## TiVN2 [P6_3/mmc]
r²SCAN results
volume of the unit cell (8 atoms): 72.96 Å³
volume per atom: 9.120 Å³

## AgZn5 [Cmmm]
MACE-MPA-0 (machine-learned potential) results
unit cell volume (Z = 2): 183.0 Å³

## β-quartz germanium oxide
PBE results
unit cell volume: 151.5 Å³
number of formula units Z: 3

## Cr3N [P6322]
r²SCAN results
volume of the unit cell (8 atoms): 80.35 Å³